Mo2CrPtN (P4/mmm) was studied in DFT (r2SCAN), where its shear modulus equals 128 GPa, its Young modulus equals 328 GPa, its lateral contraction ratio ν equals 0.28, its D<sub>calc</sub> equals 11.4 g/cm3, its K equals 241 GPa and its A<sub>U</sub> equals 0.51. monoclinic C5H11CoNO7S (P21, No. 4) was studied in r²SCAN+rVV10, where its shear modulus equals 11.3 GPa, its Young modulus equals 29.7 GPa, its lateral contraction ratio ν equals 0.32, its D<sub>calc</sub> equals 2.06 g/cm3, its K equals 26.6 GPa and its A<sub>U</sub> equals 1.1. cubic Sr<sub>6</sub>In<sub>2</sub>NF (#225) was studied in r²SCAN+rVV10, where its shear modulus equals 23.9 GPa, its Young modulus equals 58.9 GPa, its lateral contraction ratio ν equals 0.23, its D<sub>calc</sub> equals 4.50 g/cm3, its K equals 36.5 GPa and its A<sub>U</sub> equals 0.49. rhombohedral Sr<sub>4</sub>Pt<sub>2</sub>Ag (#166) was studied in DFT (r2SCAN), where its shear modulus equals 15.9 GPa, its Young modulus equals 42.2 GPa, its lateral contraction ratio ν equals 0.32, its D<sub>calc</sub> equals 6.89 g/cm3, its K equals 40.1 GPa and its A<sub>U</sub> equals 0.65. Within DFT (r2SCAN), orthorhombic ScCu<sub>6</sub>Zn<sub>6</sub> (#71) is found to have a shear modulus of 43.7 GPa, a Young modulus of 117 GPa, a lateral contraction ratio ν of 0.34, a D<sub>calc</sub> of 7.75 g/cm3, a K of 121 GPa and an A<sub>U</sub> of 0.76. monoclinic C<sub>10</sub>H<sub>6</sub>N<sub>2</sub>S<sub>2</sub> (#15) was studied in r²SCAN+rVV10, where its shear modulus equals 6.2 GPa, its Young modulus equals 16.1 GPa, its lateral contraction ratio ν equals 0.31, its D<sub>calc</sub> equals 1.68 g/cm3, its K equals 13.3 GPa and its A<sub>U</sub> equals 4.2. trigonal Ti<sub>3</sub>In<sub>2</sub>C<sub>2</sub> (#164) was studied in DFT (r2SCAN), where its shear modulus equals 70 GPa and its Young modulus equals 179 GPa. tetragonal Mg<sub>2</sub>Au<sub>3</sub>Sn (#123) was studied in DFT (r2SCAN), where its shear modulus equals 19.8 GPa, its Young modulus equals 55.4 GPa, its lateral contraction ratio ν equals 0.40, its D<sub>calc</sub> equals 11.1 g/cm3, its K equals 89.6 GPa and its A<sub>U</sub> equals 1.3. Within r²SCAN+rVV10, cubic MgPtTe (#216) is found to have a shear modulus of 29 GPa and a Young modulus of 79 GPa. Within r²SCAN+U, triclinic LaNiO<sub>2</sub>(O<sub>2</sub>) (#2) is found to have a shear modulus of 45.0 GPa, a Young modulus of 119 GPa, a lateral contraction ratio ν of 0.32, a D<sub>calc</sub> of 5.62 g/cm3, a K of 107 GPa and an A<sub>U</sub> of 1.3. Within DFT (r2SCAN), orthorhombic Ba<sub>5</sub>Pd<sub>4</sub>S (#71) is found to have a shear modulus of 17 GPa and a Young modulus of 43 GPa. Within DFT (r2SCAN), tetragonal CaIr<sub>4</sub>Ge<sub>2</sub> (#136) is found to have a shear modulus of 76.7 GPa, a Young modulus of 204 GPa, a lateral contraction ratio ν of 0.33, a D<sub>calc</sub> of 13.7 g/cm3, a K of 197 GPa and an A<sub>U</sub> of 0.98. Y2Pt4Al5 (Fmmm) was studied in DFT (r2SCAN), where its shear modulus equals 64.8 GPa, its Young modulus equals 168 GPa, its lateral contraction ratio ν equals 0.29, its D<sub>calc</sub> equals 9.07 g/cm3, its K equals 135 GPa and its A<sub>U</sub> equals 0.11. Within DFT (r2SCAN), tetragonal Hf<sub>2</sub>NbAu (#123) is found to have a shear modulus of 36.5 GPa, a Young modulus of 101 GPa, a lateral contraction ratio ν of 0.38, a D<sub>calc</sub> of 13.8 g/cm3, a K of 143 GPa and an A<sub>U</sub> of 3.9. CdZnSn2As4 (I-4) was studied in r²SCAN+rVV10, where its shear modulus equals 29.9 GPa, its Young modulus equals 77.2 GPa, its lateral contraction ratio ν equals 0.29, its D<sub>calc</sub> equals 5.61 g/cm3, its K equals 61.0 GPa and its A<sub>U</sub> equals 0.68. RbK2TlBr4 (P2/m) was studied in r²SCAN+rVV10, where its shear modulus equals 8.1 GPa, its Young modulus equals 21.1 GPa, its lateral contraction ratio ν equals 0.31, its D<sub>calc</sub> equals 3.92 g/cm3, its K equals 18.2 GPa and its A<sub>U</sub> equals 4.3. NiTiO3 (R3c) was studied in r²SCAN+U, where its shear modulus equals 85 GPa and its Young modulus equals 223 GPa. monoclinic PdTeSe<sub>4</sub> (#12) was studied in r²SCAN+rVV10, where its shear modulus equals 18.0 GPa, its Young modulus equals 43.2 GPa, its lateral contraction ratio ν equals 0.20, its D<sub>calc</sub> equals 6.11 g/cm3, its K equals 19.4 GPa and its A<sub>U</sub> equals 5.3. cubic Ta<sub>3</sub>Ru (#225) was studied in DFT (r2SCAN), where its shear modulus equals 85 GPa and its Young modulus equals 229 GPa. LaCoGa2 (Cmcm) was studied in DFT (r2SCAN), where its shear modulus equals 28.3 GPa, its Young modulus equals 76.0 GPa, its lateral contraction ratio ν equals 0.34, its D<sub>calc</sub> equals 7.48 g/cm3, its K equals 70.0 GPa and its A<sub>U</sub> equals 3.1. rhombohedral Sc<sub>3</sub>Zn<sub>7</sub>Al<sub>2</sub> (#166) was studied in DFT (r2SCAN), where its shear modulus equals 56.2 GPa, its Young modulus equals 140 GPa, its lateral contraction ratio ν equals 0.25, its D<sub>calc</sub> equals 5.47 g/cm3, its K equals 92.3 GPa and its A<sub>U</sub> equals 0.01. Ca8Ag2Au (C2/m) was studied in DFT (r2SCAN), where its shear modulus equals 8.0 GPa, its Young modulus equals 21.6 GPa, its lateral contraction ratio ν equals 0.35, its D<sub>calc</sub> equals 3.23 g/cm3, its K equals 23.6 GPa and its A<sub>U</sub> equals 4.1. Within r²SCAN+U+rVV10, monoclinic Sr<sub>3</sub>Co<sub>2</sub>O<sub>5</sub>(OH)<sub>2</sub>·2H<sub>2</sub>O (#5) is found to have a shear modulus of 28 GPa and a Young modulus of 73 GPa. Within DFT (r2SCAN), orthorhombic TaNiB<sub>3</sub> (#63) is found to have a shear modulus of 126 GPa, a Young modulus of 330 GPa, a lateral contraction ratio ν of 0.31, a D<sub>calc</sub> of 10.3 g/cm3, a K of 293 GPa and an A<sub>U</sub> of 2.1.